Task: estimate the r2SCAN+U result for monoclinic Sc$_{2}$FeCuO$_{6}$ (space group C2/m, monoclinic).
Answer: calculated least direct gap 0.65 eV

Q: What does r2SCAN+U give for ZnSnVF6 (space group P-31c)?
A: The mean spins with what they induce (V) is 3 μB.

Task: estimate the r2SCAN shifted to the HSE06 gap result for Ca2Nb3O8 (space group C2/m).
Answer: calculated onset above band gap 0.28 eV, onset of direct absorption at 10 per μm 1.56 eV, direct absorption at 589 nm 21 per μm and efficiency of an ideal solar cell 0.5 μm thick by direct absorption 24.4 %

Task: estimate the HSE06 result for BaZr(PO4)2 (space group P-3m1).
Answer: calculated band gap 5.68 eV

Q: What does r2SCAN + SOC give for rhombohedral Ir$_{2}$Ni$_{3}$ (space group R$\bar{3}$m, rhombohedral)?
A: The magnetic anisotropy constant is 14.1 MJ/m³, the magnetic anisotropy energy is 1.8 meV per magnetic atom, the magnetic anisotropy field is 54 T, the magnetic hardness parameter is 6.40, the bound on the energy product is 86 kJ/m³ and the spin magnetisation is 0.66 T.

Task: estimate the strained cells' stresses (r2SCAN+rVV10) result for cubic ordered In$_{0.75}$Al$_{0.25}$P (space group P$\bar{4}$3m, cubic).
Answer: longitudinal modulus, as AMSET was given it 125 GPa

Task: estimate the r2SCAN+rVV10 result for cubic Nb$_{4}$AlTe$_{4}$Se$_{4}$ (space group F$\bar{4}$3m, cubic).
Answer: shear modulus 23.2 GPa, Young's modulus 61.7 GPa, Poisson ratio 0.33, density 6.15 g/cm³, hydrostatic bulk modulus 60.6 GPa and universal anisotropy index 0.01

Q: What does r2SCAN+rVV10 give for monoclinic GaSr$_{2}$S$_{3}$ (space group C2/m, monoclinic)?
A: The hole self-trapping energy is 0.50 eV and the depth of the self-trapped hole's level is 1.23 eV.

Task: estimate the r2SCAN result for rhombohedral Rh$_{9}$Cr$_{2}$W (space group R3m, rhombohedral).
Answer: net magnetic moment 0.04 μB/atom

Q: What does r2SCAN give for cubic Ga$_{16}$Ir$_{7}$Ti$_{6}$ (space group Fm$\bar{3}$m, cubic)?
A: The absorption of a small sphere in water (400 to 700 nm) is 17 μm²/μm³ and the absorption of a small sphere in water (700 to 1350 nm) is 4.5 μm²/μm³.

Q: What does r2SCAN+rVV10 give for monoclinic CdCaRbBr$_{5}$ (space group C2/c, monoclinic)?
A: The mean electron effective mass is 0.44 m_e.

Task: estimate the r2SCAN+rVV10 result for monoclinic TiTeS (space group P2$_{1}$/m, monoclinic).
Answer: nearest neighbours (Ti–S) 2.39 Å and nearest neighbours (Ti–Te) 2.79 Å

Task: estimate the r2SCAN+rVV10 result for triclinic Bi$_{2}$NbSb (space group P1, triclinic).
Answer: density 9.20 g/cm³, energy above competing phases 89 meV/atom, cohesive energy 3.76 eV/atom and states at Fermi level 0.38 per eV per atom

Task: estimate the r2SCAN result for the (310) surface of CaPd3Ti4O12 (space group Im-3) (ending in 2 Pd (out of Pd2Ti2) over 3 O, from the bulk band edges).
Answer: surface ionization energy 5.46 eV

Q: What does r2SCAN give for KNiPuS3 (space group Cmcm)?
A: The nearest neighbours (Ni–S) is 2.26 Å, the nearest neighbours (Pu–S) is 2.69 Å and the nearest neighbours (K–S) is 3.25 Å.

Q: What does r2SCAN give for orthorhombic Zn$_{5}$Pd$_{3}$ (space group Cmmm, orthorhombic)?
A: The states at the Fermi level per eV per atom of its element (Pd 4d) is 0.24 and the states at the Fermi level per eV per atom of its element (Zn 3d) is 0.007.

Q: What does r2SCAN give for Ti4Mo3Ni (space group Pmmm)?
A: The plasma frequency is 5.24 eV, the rms Fermi velocity is 3.80 ×10⁵ m/s, the resistivity times mean free path is 7.48 ×10⁻¹⁶ Ω m², the lowest plasma frequency is 3.96 eV, the highest plasma frequency is 6.52 eV and the resistivity times mean free path along best axis is 5.04 ×10⁻¹⁶ Ω m².

Q: What does r2SCAN give for tetragonal VMgAgO$_{4}$ (space group I$\bar{4}$, tetragonal)?
A: The largest shear thickness coupling k2 is 5.0 %, the largest clamped film e31f is 0.33 C/m² and the largest harvesting figure is 1.7 GPa.

Task: estimate the r2SCAN shifted to the HSE06 gap result for Ti3Pd4Sb4 (space group I-42m).
Answer: refractive index at 589 nm (across c) 4.97 and refractive index at 589 nm (along c) 4.93

Task: estimate the r2SCAN+rVV10 result for V$_{\mathrm{Te}}^{×}$ in tetragonal PbTl$_{4}$Te$_{3}$ (space group I4/mcm, tetragonal).
Answer: change of the net moment by a vacancy 0.00 μB

Task: estimate the r2SCAN+U result for orthorhombic Sn$_{2}$FeCd$_{2}$MgO$_{8}$ (space group Pmc2$_{1}$, orthorhombic).
Answer: volume 11.6 Å³/atom

Q: What does HSE06 + SOC give for hole transport in orthorhombic dithorium oxide phosphate (space group Cmce, orthorhombic)?
A: The Seebeck coefficient at 600 K (doping 1e+18 per cm³) is 728 μV/K, the Seebeck coefficient at 600 K (doping 1e+19 per cm³) is 530 μV/K, the Seebeck coefficient at 600 K (doping 1e+20 per cm³) is 334 μV/K and the Seebeck coefficient at 600 K (doping 1e+21 per cm³) is 154 μV/K.

Q: What does r2SCAN give for orthorhombic In$_{8}$Ag$_{2}$Cu$_{3}$ (space group Cmmm, orthorhombic)?
A: The plasma frequency is 6.61 eV, the rms Fermi velocity is 10.4 ×10⁵ m/s, the resistivity times mean free path is 12.5 ×10⁻¹⁶ Ω m², the lowest plasma frequency is 6.22 eV, the highest plasma frequency is 6.85 eV and the resistivity times mean free path along best axis is 12.1 ×10⁻¹⁶ Ω m².

Q: What does r2SCAN give for monoclinic ordered AgTe$_{0.5}$S$_{1.5}$ (space group Cc, monoclinic)?
A: The calculated least direct gap is 1.58 eV and the calculated band gap with spin-orbit coupling is 1.54 eV.

Q: What does r2SCAN+U give for BaHo2CoO5 (space group Pnma) (remark: 4f levels left out)?
A: The energy above hull is 0.0 meV/atom, the density is 8.23 g/cm³ and the net moment without 4f moments is 0.00 μB per formula unit.

Task: estimate the r2SCAN+rVV10 result for orthorhombic BiCoLa$_{3}$ (space group Pnma, orthorhombic).
Answer: mean Bader basin volume (La) 26.6 Å³, mean Bader basin volume (Co) 26.3 Å³ and mean Bader basin volume (Bi) 44.3 Å³

Task: estimate the r2SCAN + SOC result for rhombohedral Fe$_{3}$Sc$_{2}$Si (space group R$\bar{3}$m, rhombohedral).
Answer: orbital moments (spins along c, Sc) -0.004 μB and orbital moments (spins along a, Sc) -0.001 μB

Q: What does r2SCAN+U give for rhombohedral Sc$_{4}$NiCaO$_{8}$ (space group R3m, rhombohedral)?
A: The mean Bader charge (Ca) is 1.56 e, the mean Bader charge (Ni) is 1.30 e, the mean Bader charge (Sc) is 2.08 e and the mean Bader charge (O) is -1.40 e.

Task: estimate the r2SCAN result for tetragonal Mg$_{2}$BaF$_{6}$ (space group P4/mmm, tetragonal).
Answer: volume 14.4 Å³/atom

Q: What does r2SCAN+rVV10 give for monoclinic BiPdBa$_{3}$ (space group P2$_{1}$/m, monoclinic)?
A: The mean Bader basin volume (Ba) is 35.6 Å³, the mean Bader basin volume (Pd) is 42.9 Å³ and the mean Bader basin volume (Bi) is 60.4 Å³.

Q: What does r2SCAN give for ζ-Zn$_{13}$Mn?
A: The largest spin moment within a sphere is 2.88 μB.

Task: estimate the r2SCAN result for triclinic Zn$_{4}$CdMgS$_{2}$Se$_{4}$ (space group P1, triclinic).
Answer: transverse speed of sound in a polycrystal 2.341 km/s and elastic Debye temperature 274.2 K